According to r²SCAN+rVV10 shifted to the HSE06 gap, PBr7 (tetrabromophosphonium tribromide) [Pnma] has a refractive index extrapolated to infinite wavelength of 2.26, an ion-clamped dielectric constant of 5.12, a real part of the complex refractive index at 589 nm of 2.55, a long-wavelength Δn of 0.433, an optical anisotropy Δn (589 nm) of 0.590 and a direct optical absorption onset E_onset at 1 μm⁻¹ of 2.48 eV. At the r²SCAN+rVV10 shifted to the HSE06 gap level, HfSn2F8 [C2/m] shows a refractive index extrapolated to infinite wavelength of 1.68, an ion-clamped dielectric constant of 2.84, a real part of the complex refractive index at 589 nm of 1.72, a long-wavelength Δn of 0.061, an optical anisotropy Δn (589 nm) of 0.077 and an Abbe number of 29. At the r²SCAN shifted to the HSE06 gap level, β-zinc tetraborate shows a refractive index extrapolated to infinite wavelength of 1.72, an ion-clamped dielectric constant of 2.96, a real part of the complex refractive index at 589 nm of 1.73, a long-wavelength Δn of 0.022, an optical anisotropy Δn (589 nm) of 0.023 and an Abbe number of 100. According to r²SCAN shifted to the HSE06 gap, Ba6Nb2O11 [P1] has a refractive index extrapolated to infinite wavelength of 1.99, an ion-clamped dielectric constant of 3.94, a real part of the complex refractive index at 589 nm of 2.03, a long-wavelength Δn of 0.019, an optical anisotropy Δn (589 nm) of 0.020 and an Abbe number of 32. According to r²SCAN shifted to the HSE06 gap, K2In2GeO6 [C2/m] has a refractive index extrapolated to infinite wavelength of 1.79, an ion-clamped dielectric constant of 3.21, a real part of the complex refractive index at 589 nm of 1.82, a long-wavelength Δn of 0.084, an optical anisotropy Δn (589 nm) of 0.091 and an Abbe number of 37. At the r²SCAN+rVV10 shifted to the HSE06 gap level, Cs2PbYbCl6 [Fm-3m] shows a refractive index extrapolated to infinite wavelength of 1.82, an ion-clamped dielectric constant of 3.31, a real part of the complex refractive index at 589 nm of 1.97, a direct optical absorption onset E_onset at 1 μm⁻¹ of 2.51 eV, a calculated absorption edge offset above Eg of 0.00 eV and a direct optical absorption onset E_onset at 10 μm⁻¹ of 2.62 eV. According to r²SCAN shifted to the HSE06 gap, K5NpO5 [C2] has a refractive index extrapolated to infinite wavelength of 1.73, an ion-clamped dielectric constant of 3.01, a real part of the complex refractive index at 589 nm of 1.85, a long-wavelength Δn of 0.049, an optical anisotropy Δn (589 nm) of 0.165 and a direct optical absorption onset E_onset at 1 μm⁻¹ of 2.14 eV. At the r²SCAN shifted to the HSE06 gap level, B-type samarium(III) oxide shows a refractive index extrapolated to infinite wavelength of 2.00, an ion-clamped dielectric constant of 3.99, a real part of the complex refractive index at 589 nm of 2.03, a long-wavelength Δn of 0.043, an optical anisotropy Δn (589 nm) of 0.046 and an Abbe number of 42. According to r²SCAN+U shifted to the HSE06 gap, Li6MnBr8 [Fm-3m] has a refractive index extrapolated to infinite wavelength of 1.82, an ion-clamped dielectric constant of 3.31, a real part of the complex refractive index at 589 nm of 1.85, an Abbe number of 38, a direct optical absorption onset E_onset at 1 μm⁻¹ of 5.72 eV and a calculated absorption edge offset above Eg of 0.72 eV. According to r²SCAN+rVV10 shifted to the HSE06 gap, BaSeS3 [P21/m] has a refractive index extrapolated to infinite wavelength of 2.41, an ion-clamped dielectric constant of 5.82, a real part of the complex refractive index at 589 nm of 2.63, a long-wavelength Δn of 0.471, an optical anisotropy Δn (589 nm) of 0.692 and a direct optical absorption onset E_onset at 1 μm⁻¹ of 2.55 eV. According to r²SCAN+rVV10 shifted to the HSE06 gap, Na4Dy3TmSe8 [R-3m] has a refractive index extrapolated to infinite wavelength of 2.37, an ion-clamped dielectric constant of 5.62, a real part of the complex refractive index at 589 nm of 2.53, a long-wavelength Δn of 0.133, an optical anisotropy Δn (589 nm) of 0.181 and a direct optical absorption onset E_onset at 1 μm⁻¹ of 3.58 eV. According to r²SCAN shifted to the HSE06 gap, Mg3UN4 [I4/mmm] has a refractive index extrapolated to infinite wavelength of 2.48, an ion-clamped dielectric constant of 6.15, a real part of the complex refractive index at 589 nm of 2.60, a long-wavelength Δn of 0.079, an optical anisotropy Δn (589 nm) of 0.055 and an Abbe number of 16.